First-principles data

[r2SCAN+rVV10] Zr2SeS3 (C2/m, no. 12), (100)-oriented surface, Se termination above 3 S: surface energy = 0.14 J/m2
[r²SCAN] TaTiC2 (P4/mmm, no. 123): rms displacement along one axis at 298 K (Ti) = 0.055 Å, rms displacement along one axis at 298 K (Ta) = 0.050 Å, rms displacement along one axis at 298 K (C) = 0.058 Å
[r2SCAN+rVV10] CsKMg2Bi2 (P4mm): volume = 35.9 Å³/atom
[r²SCAN] Cs2KGa9 (I-4m2): distance to the next valence band = 0.46 eV
[r²SCAN] Hf3B4 (Immm, no. 71), (101)-oriented surface, B termination above Hf and B: work function = 4.56 eV
[rev-vdW-DF2] Pb3SnMn2 (Fmm2, no. 42), ε_biax = -1.2% in the (001) plane: density of states within about 0.2 eV of the Fermi level = 0.684 states/eV per atom, spin polarisation near the Fermi level = -12.01 %, largest spin moment on one atom = 2.781 μB
[rev-vdW-DF2] MnAsS4 (C2/m, no. 12), all spins aligned parallel: lattice constant a = 11.38 Å, lattice constant b = 3.389 Å, lattice constant c = 5.959 Å, density = 3.789 g/cm³, mean distance to the nearest neighbour = 2.328 Å
[r2SCAN with HSE06 band edges] stannite HgCu2GeS4 (I-42m, no. 121), La_{Hg}, at the chemical potential limit most favorable to the defect: formation energy with Fermi level at valence band top (charge +1) = 0.94 eV, formation energy with Fermi level at valence band top (charge 0) = 2.02 eV, formation energy with Fermi level at valence band top (charge -1) = 3.70 eV
[r²SCAN] KHgBC3N3Cl (P21/c): field gradient Vzz (Cl) = 16.1 ×10²¹ V/m², field gradient's asymmetry (Cl) = 0.13, quadrupole coupling size (Cl) = 31.8 MHz, highest NQR line (Cl) = 16.0 MHz
[r2SCAN+rVV10] U2MgK2Se6 (C2/m, no. 12): magnetisation = 0.14 T, spin polarisation at Fermi level = 100 %
[r²SCAN] RhZrMg (Pnma, no. 62), (010)-oriented surface, film thickness 9.4 Å: surface energy = 1.42 J/m2
[r2SCAN+rVV10] Tl4TeSe5 (I4/m, no. 87): mean Bader basin volume (Tl) = 25.9 Å³, mean Bader basin volume (Te) = 25.2 Å³, mean Bader basin volume (Se) = 28.8 Å³
[r2SCAN+rVV10] CeLi2Rb2Se4 (C2/m, no. 12): distance to the next valence band = 0.04 eV
[r2SCAN+rVV10 with HSE06 band edges] arsenene on HgI2 (remark: this method failed a lab check: barrier for holes): hole barrier from the lower sheet into the upper = -0.724 eV
[r²SCAN] GaRh2Sr2 (C2/c, no. 15): electrons per atom (filled shells, Rh 4d) = 8.7, band centre from the Fermi level (filled shells, Rh 4d) = -1.83 eV, electrons per atom (filled shells, Ga 4s) = 1.4, band centre from the Fermi level (filled shells, Ga 4s) = -6.41 eV, electrons per atom (filled shells, Ga 4p) = 2.3, band centre from the Fermi level (filled shells, Ga 4p) = -2.56 eV
[the RPA on formation and cohesion (on r2SCAN's orbitals)] Mg4NaP3 (R-3m, no. 166): formation energy by the RPA = -0.81 eV per atom, cohesive energy by the RPA = 2.87 eV per atom